Q: What does r²SCAN give for SnLiRbBrCl5 (P1, No. 1)?
A: The excess enthalpy over a mechanical mixture of P312 RbLiSnCl6 and P312 RbLiSnBr6 is -0.805 meV atom⁻¹.

Q: What does PBEsol give for Cu2CdSiS4 (Pmn21) (-0.75% uniaxial strain along [010])?
A: The lowest ω_opt(Γ) (< 0 if imaginary) is 48.65 1/cm.

Task: estimate the r2SCAN+rVV10 result for GaScTe3 (Pnma, No. 62).
Answer: electric field gradient V_zz at Sc 1.05 ×10²¹ V/m², asymmetry parameter η of the Sc EFG tensor 0.97, size of the Sc NMR quadrupolar coupling C_Q 5.57 MHz, frequency of the uppermost Sc NQR line 1.07 MHz, electric field gradient V_zz at Ga -2.02 ×10²¹ V/m² and asymmetry parameter η of the Ga EFG tensor 0.01

Q: What does r²SCAN give for PdPtGe4 (P4/mmm, No. 123)?
A: The heat of formation is -0.2 eV per atom.

Task: estimate the r2SCAN+rVV10 result for K4SrCl6 (R-3c).
Answer: heat of formation -2.4 eV per atom

Task: estimate the r²SCAN result for the (101) surface of MnFeGa (Pnma).
Answer: E_vac − E_F 4.2 eV

Q: What does PBEsol give for Cd4HgTe5 (R3m) (+4.5% shear strain between [11-20] and [0001])?
A: The lowest ω_opt(Γ) (< 0 if imaginary) is 17.40 1/cm.

Task: estimate the PBEsol result for ScSeH (P-6m2).
Answer: elastic stiffness coefficient c13 44.88 GPa, elastic stiffness coefficient c33 217.6 GPa, elastic stiffness coefficient c44 86.79 GPa, isotropic Poisson ratio (VRH) 0.182, v_L (polycrystal) 6.395 km/s and aggregate shear-wave velocity V_S 3.988 km/s